C15H14BrN3O4 [P21, monoclinic]; r2SCAN+rVV10 shifted to the HSE06 gap; photon energy at which the direct absorption coefficient reaches 1 μm⁻¹: 3.36 eV; theoretical absorption onset relative to the band gap: 0.01 eV; photon energy at which the direct absorption coefficient reaches 10 μm⁻¹: 3.43 eV; direct absorption coefficient at 589 nm: 0.00 per μm; ideal solar cell efficiency η (thickness L = 0.5 μm, direct absorption): 1.5 %
β-iron(II) sulphate; r2SCAN+U shifted to the HSE06 gap; photon energy at which the direct absorption coefficient reaches 1 μm⁻¹: 5.49 eV; theoretical absorption onset relative to the band gap: 1.24 eV; photon energy at which the direct absorption coefficient reaches 10 μm⁻¹: 6.05 eV; direct absorption coefficient at 589 nm: 0.00 per μm; ideal solar cell efficiency η (thickness L = 0.5 μm, direct absorption): 0.0 %
Ho3PON4 [I4/mcm, tetragonal]; r2SCAN shifted to the HSE06 gap (remark: 4f levels left out); photon energy at which the direct absorption coefficient reaches 1 μm⁻¹: 3.48 eV; theoretical absorption onset relative to the band gap: 0.75 eV; photon energy at which the direct absorption coefficient reaches 10 μm⁻¹: 4.34 eV; direct absorption coefficient at 589 nm: 0.00 per μm; ideal solar cell efficiency η (thickness L = 0.5 μm, direct absorption): 1.9 %
SrCuF5 [C2/c, monoclinic]; r2SCAN shifted to the HSE06 gap; photon energy at which the direct absorption coefficient reaches 1 μm⁻¹: 3.54 eV; theoretical absorption onset relative to the band gap: 0.06 eV; photon energy at which the direct absorption coefficient reaches 10 μm⁻¹: 3.55 eV; direct absorption coefficient at 589 nm: 0.00 per μm; ideal solar cell efficiency η (thickness L = 0.5 μm, direct absorption): 1.0 %
NaPrO2 [I41/amd, tetragonal]; r2SCAN shifted to the HSE06 gap (remark: 4f levels left out); photon energy at which the direct absorption coefficient reaches 1 μm⁻¹: 4.97 eV; theoretical absorption onset relative to the band gap: 0.23 eV; photon energy at which the direct absorption coefficient reaches 10 μm⁻¹: 5.91 eV; direct absorption coefficient at 589 nm: 0.00 per μm; ideal solar cell efficiency η (thickness L = 0.5 μm, direct absorption): 0.0 %
UO2(C2O4)·3H2O [P21/c, monoclinic]; r2SCAN+rVV10 shifted to the HSE06 gap; photon energy at which the direct absorption coefficient reaches 1 μm⁻¹: 4.44 eV; theoretical absorption onset relative to the band gap: 0.11 eV; photon energy at which the direct absorption coefficient reaches 10 μm⁻¹: 4.81 eV; direct absorption coefficient at 589 nm: 0.00 per μm; ideal solar cell efficiency η (thickness L = 0.5 μm, direct absorption): 0.0 %
LiAgSn2Cl6 [R3, rhombohedral]; r2SCAN+rVV10 shifted to the HSE06 gap; photon energy at which the direct absorption coefficient reaches 1 μm⁻¹: 4.46 eV; theoretical absorption onset relative to the band gap: 0.13 eV; photon energy at which the direct absorption coefficient reaches 10 μm⁻¹: 4.55 eV; direct absorption coefficient at 589 nm: 0.00 per μm; ideal solar cell efficiency η (thickness L = 0.5 μm, direct absorption): 0.0 %
ZnV2O2F8 [P-1, triclinic]; r2SCAN+rVV10 shifted to the HSE06 gap; photon energy at which the direct absorption coefficient reaches 1 μm⁻¹: 5.37 eV; theoretical absorption onset relative to the band gap: 0.04 eV; photon energy at which the direct absorption coefficient reaches 10 μm⁻¹: 5.52 eV; direct absorption coefficient at 589 nm: 0.00 per μm; ideal solar cell efficiency η (thickness L = 0.5 μm, direct absorption): 0.0 %
ZrGeO4 [I41/a]; r2SCAN shifted to the HSE06 gap; photon energy at which the direct absorption coefficient reaches 1 μm⁻¹: 6.03 eV; theoretical absorption onset relative to the band gap: 0.25 eV; photon energy at which the direct absorption coefficient reaches 10 μm⁻¹: 6.14 eV; direct absorption coefficient at 589 nm: 0.00 per μm; ideal solar cell efficiency η (thickness L = 0.5 μm, direct absorption): 0.0 %
C10H12S4 [P-1]; r2SCAN+rVV10 shifted to the HSE06 gap; photon energy at which the direct absorption coefficient reaches 1 μm⁻¹: 3.13 eV; theoretical absorption onset relative to the band gap: 0.19 eV; photon energy at which the direct absorption coefficient reaches 10 μm⁻¹: 3.56 eV; direct absorption coefficient at 589 nm: 0.00 per μm; ideal solar cell efficiency η (thickness L = 0.5 μm, direct absorption): 3.8 %
Cs2Mo2O5(HAsO4)2·H2O [P-1, triclinic]; r2SCAN shifted to the HSE06 gap; photon energy at which the direct absorption coefficient reaches 1 μm⁻¹: 5.01 eV; theoretical absorption onset relative to the band gap: 0.01 eV; photon energy at which the direct absorption coefficient reaches 10 μm⁻¹: 5.06 eV; direct absorption coefficient at 589 nm: 0.00 per μm; ideal solar cell efficiency η (thickness L = 0.5 μm, direct absorption): 0.0 %
LaBi3Fe4O12 [Pm]; r2SCAN+U shifted to the HSE06 gap; photon energy at which the direct absorption coefficient reaches 1 μm⁻¹: 3.32 eV; theoretical absorption onset relative to the band gap: 0.21 eV; photon energy at which the direct absorption coefficient reaches 10 μm⁻¹: 3.45 eV; direct absorption coefficient at 589 nm: 0.00 per μm; ideal solar cell efficiency η (thickness L = 0.5 μm, direct absorption): 2.1 %
AgCoCrF6 [P-31c, trigonal]; r2SCAN+U shifted to the HSE06 gap; photon energy at which the direct absorption coefficient reaches 1 μm⁻¹: 4.86 eV; theoretical absorption onset relative to the band gap: 0.15 eV; photon energy at which the direct absorption coefficient reaches 10 μm⁻¹: 4.93 eV; direct absorption coefficient at 589 nm: 0.00 per μm; ideal solar cell efficiency η (thickness L = 0.5 μm, direct absorption): 0.0 %
Ba2(O2)F2 [C2/m]; r2SCAN shifted to the HSE06 gap; photon energy at which the direct absorption coefficient reaches 1 μm⁻¹: 5.81 eV; theoretical absorption onset relative to the band gap: 0.78 eV; photon energy at which the direct absorption coefficient reaches 10 μm⁻¹: 6.58 eV; direct absorption coefficient at 589 nm: 0.00 per μm; ideal solar cell efficiency η (thickness L = 0.5 μm, direct absorption): 0.0 %
sodium hexafluorostannate(IV) [P42/mnm, tetragonal]; r2SCAN shifted to the HSE06 gap; photon energy at which the direct absorption coefficient reaches 1 μm⁻¹: 8.03 eV; theoretical absorption onset relative to the band gap: 0.36 eV; photon energy at which the direct absorption coefficient reaches 10 μm⁻¹: 8.43 eV; direct absorption coefficient at 589 nm: 0.00 per μm; ideal solar cell efficiency η (thickness L = 0.5 μm, direct absorption): 0.0 %
C14H18Cl4 [P21/c, monoclinic]; r2SCAN+rVV10 shifted to the HSE06 gap; photon energy at which the direct absorption coefficient reaches 1 μm⁻¹: 5.45 eV; theoretical absorption onset relative to the band gap: 0.09 eV; photon energy at which the direct absorption coefficient reaches 10 μm⁻¹: 5.45 eV; direct absorption coefficient at 589 nm: 0.00 per μm; ideal solar cell efficiency η (thickness L = 0.5 μm, direct absorption): 0.0 %
C16H14CdN6S4 [P-1, triclinic]; r2SCAN+rVV10 shifted to the HSE06 gap; photon energy at which the direct absorption coefficient reaches 1 μm⁻¹: 3.45 eV; theoretical absorption onset relative to the band gap: 0.08 eV; photon energy at which the direct absorption coefficient reaches 10 μm⁻¹: 5.37 eV; direct absorption coefficient at 589 nm: 0.00 per μm; ideal solar cell efficiency η (thickness L = 0.5 μm, direct absorption): 1.3 %
K8I3BrCl4 [R-3m, rhombohedral]; r2SCAN shifted to the HSE06 gap + spin-orbit coupling; photon energy at which the direct absorption coefficient reaches 1 μm⁻¹: 4.98 eV; theoretical absorption onset relative to the band gap: 0.24 eV; photon energy at which the direct absorption coefficient reaches 10 μm⁻¹: 6.23 eV; direct absorption coefficient at 589 nm: 0.00 per μm; ideal solar cell efficiency η (thickness L = 0.5 μm, direct absorption): 0.0 %
LaAcO2Te [I4mm, tetragonal]; r2SCAN shifted to the HSE06 gap + spin-orbit coupling; photon energy at which the direct absorption coefficient reaches 1 μm⁻¹: 2.77 eV; theoretical absorption onset relative to the band gap: 0.12 eV; photon energy at which the direct absorption coefficient reaches 10 μm⁻¹: 3.25 eV; direct absorption coefficient at 589 nm: 0.00 per μm; ideal solar cell efficiency η (thickness L = 0.5 μm, direct absorption): 6.9 %
CeCl3·7H2O [P-1]; r2SCAN+rVV10 shifted to the HSE06 gap; photon energy at which the direct absorption coefficient reaches 1 μm⁻¹: 7.82 eV; theoretical absorption onset relative to the band gap: 3.06 eV; photon energy at which the direct absorption coefficient reaches 10 μm⁻¹: 8.79 eV; direct absorption coefficient at 589 nm: 0.00 per μm; ideal solar cell efficiency η (thickness L = 0.5 μm, direct absorption): 0.0 %
FrNiPdF5 [Imma, orthorhombic]; r2SCAN+U shifted to the HSE06 gap; photon energy at which the direct absorption coefficient reaches 1 μm⁻¹: 4.11 eV; theoretical absorption onset relative to the band gap: 0.97 eV; photon energy at which the direct absorption coefficient reaches 10 μm⁻¹: 5.38 eV; direct absorption coefficient at 589 nm: 0.00 per μm; ideal solar cell efficiency η (thickness L = 0.5 μm, direct absorption): 1.1 %
LaGaTiO5 [C2/c, monoclinic]; r2SCAN shifted to the HSE06 gap; photon energy at which the direct absorption coefficient reaches 1 μm⁻¹: 4.71 eV; theoretical absorption onset relative to the band gap: 0.16 eV; photon energy at which the direct absorption coefficient reaches 10 μm⁻¹: 5.01 eV; direct absorption coefficient at 589 nm: 0.00 per μm; ideal solar cell efficiency η (thickness L = 0.5 μm, direct absorption): 0.0 %
C10H10Br2Cl4CuN2 [C2/c, monoclinic]; r2SCAN+rVV10 shifted to the HSE06 gap; photon energy at which the direct absorption coefficient reaches 1 μm⁻¹: 3.09 eV; theoretical absorption onset relative to the band gap: 0.10 eV; direct absorption coefficient at 589 nm: 0.00 per μm; ideal solar cell efficiency η (thickness L = 0.5 μm, direct absorption): 2.0 %
C14H11NO3 [P21, monoclinic]; r2SCAN+rVV10 shifted to the HSE06 gap; photon energy at which the direct absorption coefficient reaches 1 μm⁻¹: 3.63 eV; theoretical absorption onset relative to the band gap: 0.02 eV; photon energy at which the direct absorption coefficient reaches 10 μm⁻¹: 3.90 eV; direct absorption coefficient at 589 nm: 0.00 per μm; ideal solar cell efficiency η (thickness L = 0.5 μm, direct absorption): 0.8 %